Simulation summary

DFT (r2SCAN) gives AuCu₅Li₄As₂Cl₂ in I4/mmm, No. 139 a total magnetic moment per formula unit of 0.00 μB. r2SCAN+U gives NiTeO3 in Pnma a total magnetic moment per formula unit of 0.00 μB. DFT (PBEsol) gives Pt₇Ni₂ in Fmmm, No. 69 (remark: another spin order may be lower) a total magnetic moment per formula unit of 2.89 μB. DFT (r2SCAN) gives TiAl3Ir4Co16 in P-43m (remark: doubtful; another spin order may be lower) a total magnetic moment per formula unit of 29.90 μB. DFT (PBE) predicts that Rh₂NdGe₂ in I4/mmm, No. 139 (remark: 4f moments left out) has a total magnetic moment per formula unit of 0.00 μB. r2SCAN+U predicts that V₂SiO₄ in Fd-3m, No. 227 has a total magnetic moment per formula unit of 0.00 μB. DFT (r2SCAN) gives Ag6ZnBe2Si3Se12 in I-4 a total magnetic moment per formula unit of 0.00 μB. rVV10 gives VZrHfSe₆ in R3, No. 146 (remark: another spin order may be lower) a total magnetic moment per formula unit of 1.18 μB. r2SCAN+rVV10 gives C₃₀H₂₂Co₂N₄O₁₀ in P-1, No. 2 a total magnetic moment per formula unit of 0.00 μB. DFT (r2SCAN) predicts that MnCu₂AgSe₄ in Ama2, No. 40 (remark: another spin order may be lower) has a total magnetic moment per formula unit of 2.26 μB. GAM gives SnFeSi in I4/mmm, No. 139 (remark: another spin order may be lower) a total magnetic moment per formula unit of 1.18 μB. DFT (r2SCAN) predicts that TmPt7Sn2 in I4/mmm (remark: 4f moments left out) has a total magnetic moment per formula unit of 0.00 μB. WC predicts that Fe₃C in Pnma, No. 62 has a total magnetic moment per formula unit of 4.90 μB. r2SCAN+U predicts that Mn₁₁FeP₁₂O₄₈ in Pm, No. 6 has a total magnetic moment per formula unit of 1.00 μB. DFT (r2SCAN) gives Ir₃RuV₄ in Pmc2₁, No. 26 a total magnetic moment per formula unit of 0.00 μB. WC gives Co₂Mg in Fd-3m, No. 227 a total magnetic moment per formula unit of 2.75 μB. DFT (r2SCAN) gives Ru₂SrNaO₆ in I4/mmm, No. 139 a total magnetic moment per formula unit of 4.99 μB. PBEsol+SOC gives CrPb₂SbO₆ in C2/m, No. 12 (remark: another spin order may be lower) a total magnetic moment per formula unit of 3.00 μB. r2SCAN+rVV10 gives VCo₂S₃ in P2₁/m, No. 11 a total magnetic moment per formula unit of 0.00 μB. r2SCAN+rVV10 predicts that Mo₃InSe₃ in P6₃/m, No. 176 has a total magnetic moment per formula unit of 0.00 μB. DFT (PBEsol) predicts that Ni₂LiP₂ in I4/mmm, No. 139 has a total magnetic moment per formula unit of 0.00 μB. DFT (r2SCAN) predicts that AlCrZn₄O₇ in P6₃/mmc, No. 194 (remark: another spin order may be lower) has a total magnetic moment per formula unit of 3.00 μB. DFT (PBEsol) gives Au₂Ni in C2/m, No. 12 a total magnetic moment per formula unit of 0.28 μB. DFT (PBEsol) predicts that CrTiHf₄C₂N₄ in Amm2, No. 38 (remark: doubtful; another spin order may be lower) has a total magnetic moment per formula unit of 2.34 μB.